[DFT-r2SCAN] orthorhombic Ti₂C [Pbcn]: interband contribution to ε_2 at 0.5 eV = 64, interband contribution to ε_2 at 0.75 eV = 45, interband contribution to ε_2 at 1 eV = 29, interband contribution to ε_2 at 1.25 eV = 21, interband contribution to ε_2 at 1.5 eV = 20, interband contribution to ε_2 at 2 eV = 13
[DFT-r2SCAN] Ca2Au3Ga4Ge [P-4m2]: interband contribution to ε_2 at 0.5 eV = 79, interband contribution to ε_2 at 0.75 eV = 63, interband contribution to ε_2 at 1 eV = 40, interband contribution to ε_2 at 1.25 eV = 26, interband contribution to ε_2 at 1.5 eV = 18, interband contribution to ε_2 at 2 eV = 16
[DFT-r2SCAN] orthorhombic Y₃In₅ [Cmmm]: interband contribution to ε_2 at 0.5 eV = 59, interband contribution to ε_2 at 0.75 eV = 49, interband contribution to ε_2 at 1 eV = 45, interband contribution to ε_2 at 1.25 eV = 37, interband contribution to ε_2 at 1.5 eV = 29, interband contribution to ε_2 at 2 eV = 21
[DFT-r2SCAN] orthorhombic Sc₄ZrIn [Pmmm]: interband contribution to ε_2 at 0.5 eV = 54, interband contribution to ε_2 at 0.75 eV = 44, interband contribution to ε_2 at 1 eV = 37, interband contribution to ε_2 at 1.25 eV = 32, interband contribution to ε_2 at 1.5 eV = 25, interband contribution to ε_2 at 2 eV = 18